Simulation summary

Compound	Symmetry	Functional	Result
Pu2AsI2	#164	r²SCAN+rVV10	unit cell volume (5 atoms) 167.0 Å³
YLuTaNbO8	P2	r2SCAN	unit cell volume 144.9 Å³; number of atoms in the cell 12; volume per atom 12.07 Å³
Mg3GeTe	Pmm2	r²SCAN+rVV10	conventional cell volume 396.3 Å³; number of formula units Z 3
Ag3K2FrSb2	#166	r2SCAN	unit-cell volume (hexagonal axes, 24 atoms) 799.8 Å³